C$_{48}$H$_{26}$S$_2$ (space group C2) by r²SCAN+rVV10 → unit cell volume (152 atoms) 1674 Å³, volume per atom 11.01 Å³
Zn$_2$(Se$_2$)$_2$·11H$_2$O (space group P2$_1$) by r²SCAN+rVV10 → unit cell volume (78 atoms) 911.0 Å³
PtRuV$_2$ (space group Cmmm) by r2SCAN → unit cell volume 220.8 Å³, number of formula units Z 4
BiCa$_2$SbO$_6$ (space group R-3) by PBEsol+D3 → unit cell volume (hexagonal axes, Z = 3) 426.7 Å³
V$_4$NbTi (space group F-43m) by LDA → unit cell volume (Z = 4) 338.2 Å³
Bi$_2$SrO$_6$ (space group P-31m) by MACE-MPA-0 (machine-learned potential) → unit cell volume (9 atoms) 151.5 Å³
HgEu$_3$STe$_3$ (space group R3m) by r2SCAN → unit cell volume (hexagonal axes, Z = 3) 753.2 Å³
Zr$_2$NaN$_2$Cl$_2$ (space group R-3m) by r2SCAN → unit cell volume (hexagonal axes) 360.8 Å³, number of formula units Z 3